* CsBC in P6̄m2: HSE06 unit cell volume 44.43 Å³, number of formula units Z 1, volume per atom 14.81 Å³
* gallium selenide (GaSe) in P6₃/mmc: LDA unit cell volume (4 atoms) 94.24 Å³
* CaLaAs₂ in P4/mmm: r2SCAN+rVV10 unit cell volume 112.4 Å³, number of formula units Z 1
* Li₂ScPb in Fm3̄m: r²SCAN unit cell volume 296.5 Å³, number of formula units Z 4
* Fe₃Ir in Pm3̄m: r²SCAN unit cell volume (Z = 1) 52.32 Å³
* IrCo2AgAl4 in R-3m: GGA-PBEsol unit cell volume (hexagonal axes, 24 atoms) 311.4 Å³
* 2H-LiTaS₂ in P6₃/mmc: BEEF-vdW unit cell volume (8 atoms) 126.2 Å³
* TlZn2GaTe4 in Ama2: r²SCAN unit cell volume (32 atoms) 1018 Å³